compound, space group, theory, result
KVBr3, Pnma, r²SCAN+rVV10, cell volume (Z = 4) 568.6 Å³
Ti-V-Ru compound Ti3VRu, "R3m, #160", r2SCAN, unit cell volume (hexagonal axes) 229.9 Å³; number of formula units Z 3; volume per atom 15.33 Å³
SnPb2Si, R3m, PBEsol, "conventional cell volume (hexagonal axes, 24 atoms) 810.0 Å³; volume per atom 33.75 Å³"
Pr-Sc-Pt-Zn compound PrScPt2Zn, "F222, #22", PET-OMat-S (machine-learned potential), unit cell volume 418.4 Å³; number of formula units Z 4; volume per atom 20.92 Å³
antifluorite Be2B, Fm-3m, r2SCAN, cell volume V 95.76 Å³; number of formula units Z 4
K-In compound KIn4, "I4/mmm, #139", r2SCAN, conventional cell volume (Z = 2) 299.5 Å³; volume per atom 29.95 Å³
Cd4BeTe5 (cadmium beryllium telluride), "Imm2, #44", r²SCAN+rVV10, unit cell volume (20 atoms) 637.0 Å³
CaSiF6, "R-3, #148", r2SCAN, "conventional cell volume (hexagonal axes, 24 atoms) 324.0 Å³"